Calculated properties

## BaCaAu2Zn2 (No. 164)
r2SCAN meta-GGA results
ε′(633 nm): -7.0
imaginary permittivity ε″ at 633 nm: 15

## YbCu4Ag (F-43m)
r2SCAN meta-GGA results
ε′(633 nm): -6.3
imaginary permittivity ε″ at 633 nm: 12

## ScAuZn (P-6m2)
r2SCAN meta-GGA results
ε′(633 nm): -5.9
imaginary permittivity ε″ at 633 nm: 14

## Ca2Al3Si (R-3m)
r2SCAN meta-GGA results
ε′(633 nm): -6.2
imaginary permittivity ε″ at 633 nm: 22

## AgAu7In2Sn2 (I4/mmm)
r2SCAN meta-GGA results
ε′(633 nm): -25
imaginary permittivity ε″ at 633 nm: 15

## Sn3Ge2Te6 (No. 166)
r2SCAN+rVV10 results
ε′(633 nm): 19
imaginary permittivity ε″ at 633 nm: 44

## La5Cu4Ag (No. 123)
r2SCAN meta-GGA results
ε′(633 nm): -2.4
imaginary permittivity ε″ at 633 nm: 14

## YCoNiSi2 (No. 119)
r2SCAN meta-GGA results
ε′(633 nm): -2.1
imaginary permittivity ε″ at 633 nm: 11

## Ag3Pt3Te8 (No. 166)
r2SCAN+rVV10 results
ε′(633 nm): 4.0
imaginary permittivity ε″ at 633 nm: 15

## Ta2NbIr3 (Imma)
r2SCAN meta-GGA results
ε′(633 nm): 5.9
imaginary permittivity ε″ at 633 nm: 23

## Ca2Rh4CuAs3 (P-4m2)
r2SCAN meta-GGA results
ε′(633 nm): -3.5
imaginary permittivity ε″ at 633 nm: 15

## Sr3Ga3Al8 (No. 71)
r2SCAN meta-GGA results
ε′(633 nm): -2.9
imaginary permittivity ε″ at 633 nm: 28